Calculated properties

[r2SCAN] FeTlSe₂ in I4̄2d: total magnetic moment per formula unit = 0.00 μB
[r²SCAN+rVV10] K3InBr4 in Fmm2: total magnetic moment per formula unit = 0.00 μB
[r2SCAN] aluminum titanate in Amm2: total magnetic moment per formula unit = 0.00 μB
[HSE03] GdGaAl3 in I4mm (remark: other calculations of this phase find no net moment): total magnetic moment per formula unit = 7.20 μB
[r²SCAN+U] ScFe₂O₂F₅ in P2₁/c: total magnetic moment per formula unit = 0.00 μB
[HSE06] Mn₃AsTe₄ in I4̄2m (remark: not the ground state): total magnetic moment per formula unit = 14.0 μB
[r2SCAN] Mg₂Y₃La in P4/mmm: total magnetic moment per formula unit = 0.50 μB
[PBEsol] Pt₁₀WCr in I4/mmm (remark: doubtful; another spin order may be lower): total magnetic moment per formula unit = 1.05 μB
[r2SCAN] MnCoN₂ in I4̄2d: total magnetic moment per formula unit = 0.00 μB
[r²SCANh] BeZnSe₂ in P4̄m2: total magnetic moment per formula unit = 0.00 μB
[r2SCAN] Hf₈Cr₈Ag₇NaS₃₂ in Fmm2: total magnetic moment per formula unit = 0.00 μB
[SOGGA] Mn₃CrTe₈ in R3̄m: total magnetic moment per formula unit = 11.59 μB